Simulation summary

ordered Cs0.5Li0.5NH2SO3 in P-1, No. 2, n-type conduction
functional: HSE06 + spin-orbit coupling
900 K Seebeck coefficient when doped to 1e+18 carriers per cubic centimeter: -554 μV K⁻¹
900 K Seebeck coefficient when doped to 1e+19 carriers per cubic centimeter: -357 μV K⁻¹
900 K Seebeck coefficient when doped to 1e+20 carriers per cubic centimeter: -172 μV K⁻¹

GeAsS in Pnna, electrons
functional: HSE06 + spin-orbit coupling
900 K Seebeck coefficient when doped to 1e+18 carriers per cubic centimeter: -704 μV K⁻¹
900 K Seebeck coefficient when doped to 1e+19 carriers per cubic centimeter: -505 μV K⁻¹
900 K Seebeck coefficient when doped to 1e+20 carriers per cubic centimeter: -309 μV K⁻¹
900 K Seebeck coefficient when doped to 1e+21 carriers per cubic centimeter: -125 μV K⁻¹

Ca4MgF10 in I4/m, holes
functional: r2SCAN + spin-orbit coupling
900 K Seebeck coefficient when doped to 1e+18 carriers per cubic centimeter: 875 μV K⁻¹
900 K Seebeck coefficient when doped to 1e+19 carriers per cubic centimeter: 677 μV K⁻¹
900 K Seebeck coefficient when doped to 1e+20 carriers per cubic centimeter: 479 μV K⁻¹
900 K Seebeck coefficient when doped to 1e+21 carriers per cubic centimeter: 283 μV K⁻¹

LiErO2 in I41/amd, No. 141, n-type conduction
functional: HSE06 hybrid DFT
900 K Seebeck coefficient when doped to 1e+18 carriers per cubic centimeter: -539 μV K⁻¹
900 K Seebeck coefficient when doped to 1e+19 carriers per cubic centimeter: -342 μV K⁻¹
900 K Seebeck coefficient when doped to 1e+20 carriers per cubic centimeter: -160 μV K⁻¹

Sn(SCN)F in Pnma, No. 62, n-type conduction
functional: HSE06 + spin-orbit coupling
900 K Seebeck coefficient when doped to 1e+18 carriers per cubic centimeter: -728 μV K⁻¹
900 K Seebeck coefficient when doped to 1e+19 carriers per cubic centimeter: -529 μV K⁻¹
900 K Seebeck coefficient when doped to 1e+20 carriers per cubic centimeter: -331 μV K⁻¹
900 K Seebeck coefficient when doped to 1e+21 carriers per cubic centimeter: -138 μV K⁻¹

Er2O2(CN2) in P-3m1, No. 164, n-type conduction
functional: r2SCAN + spin-orbit coupling
900 K Seebeck coefficient when doped to 1e+18 carriers per cubic centimeter: -614 μV K⁻¹
900 K Seebeck coefficient when doped to 1e+19 carriers per cubic centimeter: -417 μV K⁻¹
900 K Seebeck coefficient when doped to 1e+20 carriers per cubic centimeter: -230 μV K⁻¹
900 K Seebeck coefficient when doped to 1e+21 carriers per cubic centimeter: -106 μV K⁻¹

CuSnIrS4 in Imma, electrons
functional: r2SCAN + spin-orbit coupling
remark: The undoped crystal's own electrons and holes change the coefficient by 10 μV/K or more up to 10¹⁸ per cm³ at 900 K, and the second set's often at heavier doping and lower temperature too. Those values hang on the gap, and on giving electrons and holes the same relaxation time. r2SCAN usually makes a gap too narrow. HSE06 gives these bands a gap of 1.54 eV
900 K Seebeck coefficient when doped to 1e+18 carriers per cubic centimeter: -508 μV K⁻¹
900 K Seebeck coefficient when doped to 1e+19 carriers per cubic centimeter: -384 μV K⁻¹
900 K Seebeck coefficient when doped to 1e+20 carriers per cubic centimeter: -212 μV K⁻¹
900 K Seebeck coefficient when doped to 1e+21 carriers per cubic centimeter: -112 μV K⁻¹

TaRuP in Pnma, No. 62, n-type conduction
functional: r2SCAN + spin-orbit coupling
remark: The undoped crystal's own electrons and holes change the coefficient by 10 μV/K or more up to 10²¹ per cm³ at 300 K, up to 10²¹ at 600 K and up to 10²¹ at 900 K, and the second set's often at heavier doping and lower temperature too. Those values hang on the overlap, and on giving electrons and holes the same relaxation time. r2SCAN can close a real gap. HSE06 gives these bands no gap
900 K Seebeck coefficient when doped to 1e+18 carriers per cubic centimeter: -5 μV K⁻¹
900 K Seebeck coefficient when doped to 1e+19 carriers per cubic centimeter: -5 μV K⁻¹
900 K Seebeck coefficient when doped to 1e+20 carriers per cubic centimeter: -6 μV K⁻¹
900 K Seebeck coefficient when doped to 1e+21 carriers per cubic centimeter: -10 μV K⁻¹